Computed values

We ran r2SCAN+rVV10 on M'-YTaO4 [P2/c] and found that its conventional cell volume (12 atoms) is 145.7 Å³.